DFT results

formula & symmetry & method & E$_{onset}$ (direct absorption, α = 1/μm) [eV] & calculated offset of the absorption onset above the band gap [eV] & E$_{onset}$ (direct absorption, α = 10/μm) [eV] & direct contribution to the absorption coefficient at 589 nm [per μm] & ideal solar cell efficiency for a 0.5 μm thick absorber with direct absorption only [%] \\
\hline
Na$_{4}$MoO$_{5}$ & No. 2 & r2SCAN shifted to the HSE06 gap & 4.48 & 0.09 & 5.04 & 0.00 & 0.0 \\
Na2BiAcF8 & Pmmm & r2SCAN shifted to the HSE06 gap with spin–orbit coupling & 5.92 & 0.55 & 5.92 & 0.00 & 0.0 \\
K3Na3MnCl8 & R-3m & r2SCAN+U+rVV10 shifted to the HSE06 gap & 6.37 & 1.09 & 6.83 & 0.00 & 0.0 \\
BaGaON & No. 29 & r2SCAN shifted to the HSE06 gap & 3.40 & 0.36 & 4.56 & 0.00 & 1.8 \\
SrCa$_{2}$PbS$_{4}$ & No. 74 & r2SCAN+rVV10 shifted to the HSE06 gap & 3.41 & 0.23 & 4.02 & 0.00 & 1.7 \\
K$_{2}$LiZnBr$_{5}$ & No. 36 & r2SCAN+rVV10 shifted to the HSE06 gap & 4.47 & 0.30 & 6.24 & 0.00 & 0.0 \\